According to r2SCAN, PuAl2 in Fd-3m has a magnetisation of 1.12 T and a spin polarisation at Fermi level of 55 %. At the r²SCAN+U level, NaHg2UCl6 in Fm-3m shows a magnetisation of 0.037 T.